Simulation summary

Task: estimate the the Wannier-Mott model (on r²SCAN's masses and permittivity) result for CsSiI3 [R3m].
Answer: radius of the exciton by the Wannier-Mott model 98.1 Å and binding energy of the exciton by the Wannier-Mott model 0.009 eV

Task: estimate the the Wannier-Mott model (on r²SCAN's masses and permittivity) result for InTeBr [P21/c].
Answer: radius of the exciton by the Wannier-Mott model 13.6 Å and binding energy of the exciton by the Wannier-Mott model 0.092 eV